Computed values

## HfSeH₂ (Pmn2₁, orthorhombic)
PET-OMAD-S (machine-learned potential) results
unit cell volume (Z = 2): 92.07 Å³

## AgCaP (F-43m, cubic)
r²SCAN results
volume of the conventional unit cell: 268.0 Å³
number of formula units Z: 4
volume per atom: 22.33 Å³

## Zn2Sn2AsBiSb2 (C2)
HSE12s results
unit cell volume (Z = 2): 491.9 Å³
volume per atom: 30.75 Å³

## Bi2TiCoO6 (Fm-3m)
SevenNet-l3i5 (machine-learned potential) results
volume of the unit cell (40 atoms): 491.4 Å³
volume per atom: 12.29 Å³

## 2H-AgFeO2 (P63/mmc)
r2SCAN+U results
cell volume V: 99.84 Å³
number of atoms in the cell: 8

## Rb2MnVO4 (I-4)
r²SCAN results
unit cell volume: 272.6 Å³
number of formula units Z: 2
volume per atom: 17.04 Å³

## 3R-tungsten diselenide
rVV10 results
volume of the unit cell (hexagonal axes): 192.4 Å³
number of formula units Z: 3
volume per atom: 21.38 Å³

## α-quartz-type aluminium phosphate
GGA-PBEsol results
conventional cell volume: 237.6 Å³
number of formula units Z: 3
volume per atom: 13.20 Å³